Computed values

Calculations on the interface between PtSi and Si(100), with interfacial Te with DFT-r2SCAN yield an interfacial energy per unit area (γ_int) of 0.83 J/m2.
Calculations on Ba2B10O17 (space group P-1) with BEEF-vdW yield an a of 6.812 Å, a lattice constant b of 10.154 Å, a cell parameter along the c axis of 10.253 Å, an α of 75.70 degrees, an angle between the a and c axes of 82.57 degrees and a lattice angle γ of 72.26 degrees.
Calculations on V2IrPd (space group Pmmn) with DFT-r2SCAN yield a V 3d partial density of states at the Fermi level per eV per V atom of 0.90, an Ir 5d partial density of states at the Fermi level per eV per Ir atom of 0.32 and a Pd 4d partial density of states at the Fermi level per eV per Pd atom of 0.13.
Calculations on VErB4 (space group Pbam, #55) with DFT-r2SCAN yield a number of 5d electrons per erbium atom in filled states of 2.1, a centre of gravity of the occupied Er 5d states with respect to the Fermi energy of -3.73 eV, a number of 3d electrons per vanadium atom in filled states of 3.8, a centre of gravity of the occupied V 3d states with respect to the Fermi energy of -2.27 eV, a number of 2p electrons per boron atom in filled states of 2.5 and a centre of gravity of the occupied B 2p states with respect to the Fermi energy of -4.18 eV.
With DFT-r2SCAN, we obtain for NaYS2 (space group I41/amd) a wavenumber of the lowest-lying optical phonon at the Brillouin zone centre (negative if imaginary) of 98.71 cm^-1, an average ε_∞ of 5.101, a long-wavelength refractive index n_∞ averaged over polarisation directions of 2.259 and a refractive index difference n_e − n_o of -0.040.
With r²SCAN + SOC, we obtain for conduction-band electrons in HoSe2 (space group P4/nmm, #129) (remark: The undoped crystal's own electrons and holes change the coefficient by 10 μV/K or more up to 10²¹ per cm³ at 300 K, up to 10²¹ at 600 K and up to 10²¹ at 900 K, and the second set's often at heavier doping and lower temperature too. Those values, of which some even have their sign reversed, hang on the overlap, and on giving electrons and holes the same relaxation time. r2SCAN can close a real gap) a thermoelectric power (TEP) at 900 K with doping of 1e+18 per cubic centimetre of 1 μV K⁻¹, a thermoelectric power (TEP) at 900 K with doping of 1e+19 per cubic centimetre of 1 μV K⁻¹, a thermoelectric power (TEP) at 900 K with doping of 1e+20 per cubic centimetre of 2 μV K⁻¹ and a thermoelectric power (TEP) at 900 K with doping of 1e+21 per cubic centimetre of 3 μV K⁻¹.
With DFT-r2SCAN, we obtain for fcc Rh (ε = +2% along [110], all other strain components zero) a DOS within ~0.2 eV of E_F of 1.312 states/eV per atom, an average Fermi velocity of 6.094 10⁵ m/s, a total energy per atom referenced to zero strain of 8.649 meV atom⁻¹ and an axial stress under uniaxial loading (tensile positive) of 9.534 GPa.
Calculations on NiZr2Sc (space group Cmcm, #63) with DFT-r2SCAN yield a volume per atom of 19.9 Å³/atom.
With r²SCAN shifted to the HSE06 gap, we obtain for Ir2Ga4In12O15 (space group Pnn2, #34) a computed excess of the optical onset over the energy gap of 0.13 eV, a threshold energy for direct absorption of 10 per micrometer of 2.94 eV, an α at 589 nm (direct transitions only) of 0.00 per μm and an ideal solar conversion efficiency of a 0.5 micron thick PV cell without phonon-assisted absorption of 11.8 %.
Calculations on IrNa2Rb3O6 (space group C2/m, #12) with DFT-r2SCAN yield a binding energy per atom relative to free atoms (SOC included) of 3.64 eV/atom.
With r²SCAN with HSE06 band edges, we obtain for a magnesium vacancy (V_Mg) in HT-clinoenstatite MgSiO3 (crystallographic site 4e, x/a = 0, y/b = 0.74, z/c = 0.25) a zero-phonon line (ZPL) for electron capture at q = -1 of 3.77 eV, a relaxation energy for electron capture in charge state -1 of 1.50 eV, an average vibrational quantum for electron capture by a centre of charge -1 of 82 meV, a Huang–Rhys factor S (lower bound, electron capture, q = -1) of 18.3, a classical barrier for electron capture by multiphonon emission at a center of charge -1 of 0.85 eV and a peak photon energy emitted if electron capture by the -1 charge state is radiative of 2.26 eV.
Calculations on Y2Rb2TeS3 (space group P3m1, #156) with r²SCAN+rVV10 yield a NN Y–S separation of 2.77 Å, a NN Y–Te separation of 3.04 Å and a NN Rb–S separation of 3.32 Å.
Calculations on fluorine on the oxygen site (F_O) in orthorhombic YLaO3 (space group Pnma, #62) (defect on 8d at 0.19, 0.57, 0.69, under the growth conditions where it forms most easily) with r²SCAN with HSE06 band edges (remark: further charges may be stable) yield a formation energy at the VBM for charge state +1 of -3.98 eV, a formation energy at the VBM for charge state 0 of 1.35 eV and a formation energy at the VBM for charge state -1 of 6.68 eV.
With DFT-r2SCAN, we obtain for Ga3AuSc2 (space group P3m1, #156) a bulk modulus B of 96 GPa.
Calculations on BaS4O13 (space group C2/c, #15) with DFT-r2SCAN yield a principal component of the electric field gradient at the barium site of 4.60 ×10²¹ V/m², an EFG asymmetry parameter η at the Ba site of 0.13, a magnitude of e²qQ/h at the Ba site of 26.2 MHz and a highest-frequency Ba NQR line of 13.2 MHz.
With DFT-HSE06, we obtain for a phosphorus vacancy (V_P) in Cd2Si2AsP3 (space group C2, #5) (4c site (0.25, 0.24, 0.3)) (remark: further charges may be stable) an ε(+/3+) − E_v of 0.18 eV, an E_c − ε(+/3+) of 1.73 eV, an ε(0/+) − E_v of 0.86 eV, a donor ionization energy (0/+) of 1.05 eV, an acceptor ionization energy (-/0) of 0.95 eV and an E_c − ε(-/0) of 0.96 eV.
Calculations on NaCl(100) [Fm-3m]/Sr3P2O8(0001) [R-3m] with r²SCAN+rVV10 yield a W_sep of 0.437 J/m2, a shortest interatomic distance across the interface of 2.21 Å and an interface dipole barrier of 1.30 eV.
Calculations on AuPtMn2Sb2 (space group R3m, #160) with r²SCAN + SOC yield a m_L(Pt) with spins along the c direction of 0.024 Bohr magnetons and an orbital moment of Pt for a-axis magnetisation of 0.024 Bohr magnetons.
With DFT-r2SCAN, we obtain for Au2ZnBi (space group P21/m) (remark: metallic, and in good metals electrons carry most of the heat) a Pugh's ratio B/G of 4.20, a longitudinal elastic wave velocity (v_l) of 2.95 km s⁻¹, a sound velocity v_T (shear mode) of 1.25 km s⁻¹, a Debye-averaged speed of sound of 1.42 km s⁻¹, a Debye temperature of 155 K and a κ_L,min of 0.41 W/m-K.
With DFT-r2SCAN, we obtain for Ag2AlBS4 (space group I-4) (at 300 K) a cutoff frequency for 50% of the phonon heat transport of 47 cm^-1 and a cutoff frequency for 90% of the phonon heat transport of 267 cm^-1.
Calculations on CrBaF5 (space group P2_12_12_1, #19) with r²SCAN+U yield a magnetization M of 0.00 μB per atom.
With DFT-r2SCAN, we obtain for SnAl4O7 (space group Pmn2_1, #31) (T/K = 600) a phononic part of the thermal conductivity for heat flow along the crystallographic a axis of 3.6 W/m-K, a b-axis lattice thermal conductivity of 4.3 W/m-K and a lattice thermal conductivity along the c axis of 4.3 W/m-K.
With DFT-r2SCAN, we obtain for T-Al18Mn2Mg3 an elastic modulus c11 of 141 GPa, an elastic modulus c12 of 52.4 GPa and an elastic modulus c44 of 51.1 GPa.
With vdW-DF-cx, we obtain for AlAg2Sr (space group R3m, #160) a computed bandgap of 0.00 eV.
Calculations on SnBiCsCl6 (space group P312, #149) with r²SCAN+rVV10 yield a principal component of the electric field gradient at the cesium site of -0.94 ×10²¹ V/m², an EFG asymmetry parameter η at the Cs site of 0.00, a magnitude of e²qQ/h at the Cs site of 0.078 MHz, a highest-frequency Cs NQR line of 0.017 MHz, a principal component of the electric field gradient at the bismuth site of -0.053 ×10²¹ V/m² and an EFG asymmetry parameter η at the Bi site of 0.00.
Calculations on vanadium on the tantalum site in Ta0.2857O0.7143 glass with DFT-HSE06 (remark: this method missed its lab check; a learned potential made the glass) yield a std. dev. over sites, vertical level vs. VBM, +1 → 0 of 0.20 eV, a std. dev. over sites, vertical level vs. VBM, 0 → -1 of 0.39 eV, a std. dev. over sites, vertical level vs. VBM, -1 → 0 of 0.11 eV, a std. dev. over sites, vertical level vs. VBM, -1 → -2 of 0.26 eV, a std. dev. over sites, vertical level vs. VBM, -2 → -1 of 0.10 eV and a std. dev. over sites, vertical level vs. VBM, -3 → -2 of 0.24 eV.
Calculations on Ag4Y3Si4 (space group Immm, #71) with DFT-r2SCAN yield a number of 4d electrons per yttrium atom in filled states of 2.2, a centre of gravity of the occupied Y 4d states with respect to the Fermi energy of -2.59 eV, a number of 4d electrons per silver atom in filled states of 9.7, a centre of gravity of the occupied Ag 4d states with respect to the Fermi energy of -5.62 eV, a number of 3p electrons per silicon atom in filled states of 3.3 and a centre of gravity of the occupied Si 3p states with respect to the Fermi energy of -2.93 eV.
Calculations on a neutral oxygen vacancy (V_O) in PtCaSiO5 (space group C2/c, #15) with r²SCAN with the RPA's correction yield a RPA-corrected E_f(V_O) of 2.09 eV.
With DFT-r2SCAN, we obtain for CaMgAgIn (space group F-43m) a Ca 3d partial density of states at the Fermi level per eV per Ca atom of 0.62, an Ag 4d partial density of states at the Fermi level per eV per Ag atom of 0.068, an In 5s partial density of states at the Fermi level per eV per In atom of 0.025 and an In 5p partial density of states at the Fermi level per eV per In atom of 0.85.
With r²SCAN+rVV10 and HSE06, we obtain for GdOBr (space group P4/nmm, #129) an ε(0) of 12.2.
Calculations on Bi3AsTe3S3 (space group R3m, #160) with r²SCAN+rVV10 yield a computed direct gap E_g^dir of 0.28 eV and a computed energy gap including spin-orbit interaction of 0.00 eV.
With DFT-r2SCAN, we obtain for AlZn2Pt2NiZr3 (space group Amm2, #38) an elastic modulus c44 of 56.4 GPa, an elastic modulus c55 of 82.8 GPa and an elastic modulus c66 of 83.3 GPa.